Calculated properties

Experiment gives Cd0.2Zn0.8S (alloy) a zone-centre LO phonon of 348 cm⁻¹ (main oscillator of two-mode spectrum, infrared reflection). Calculations on trigonal CdZn4S5 (cadmium zinc sulfide) (P3m1, No. 156) with r2SCAN yield a strongest infrared line of 267 cm-1, a strongest infrared line's intensity of 930 km/mol, a total infrared intensity of 2696 km/mol and a highest polar longitudinal frequency of 348 cm-1. Calculations on triclinic Ni6O7 (nickel oxide) (P-1, No. 2) with r2SCAN+U yield a magnetic moment of 0.00 μB per atom.